Computed values

[r2SCAN+U] LaMnCrO6 in P-31c: me* in the ab plane = 2.6 m₀, conduction-band effective mass along c = 2.6 m₀
[r²SCAN] monoclinic Pr₃AsS₅Cl₂ in Cc: electron effective mass at 22° from c* = 2.8 m₀, conduction-band effective mass normal to that direction = 1.5 m₀
[r²SCAN] tetragonal K₅La₄Si₄O₁₆F in I4̄: conduction-band effective mass along c = 32 m₀
[r2SCAN+U+rVV10] tetragonal Sr₃Fe₂O₅Br₂ in I4/mmm: me* in the ab plane = 21 m₀
[r2SCAN+rVV10] SrAl2Te4 in Cccm: electron effective mass along [100] = 0.29 m₀, conduction-band effective mass along c = 0.34 m₀, effective electron mass in the b direction = 0.35 m₀
[r²SCAN] hexagonal K₂HfH₆ in P6̄2m: me* in the ab plane = 3.0 m₀, conduction-band effective mass along c = 1.2 m₀
[r2SCAN+rVV10] trigonal Nb₃SBrCl₆ in P3m1: me* in the ab plane = 7.3 m₀, conduction-band effective mass along c = 1.8 m₀
[r²SCAN] triclinic KLiHg₂F₈ in P1̄: effective mass of electrons at an angle of 27° to [101̄] = 18 m₀